First-principles data

VMo3Ge8 (Immm, no. 71) | GGA-PBEsol | volume: 14.7 Å³ per atom